[r²SCAN] NiSbS [P2_1/c, monoclinic]: electronic density of states N(EF) with SO coupling = 0.41 per eV per atom
[r2SCAN+rVV10] La8PdAs3Te4 [R-3m, rhombohedral]: electronic density of states N(EF) with SO coupling = 0.47 per eV per atom
[r²SCAN] Ni4Pt5 [I4/mmm, tetragonal]: electronic density of states N(EF) with SO coupling = 0.77 per eV per atom, spin-orbit-corrected cohesive energy E_coh = 4.96 eV atom⁻¹
[r²SCAN] Sr2PtGe2 [C2/m]: electronic density of states N(EF) with SO coupling = 0.44 per eV per atom